First-principles data

r2SCAN+rVV10 gives C14H30CuN8O2S2 [P-1] a Cu local moment of 0.59 μ_B.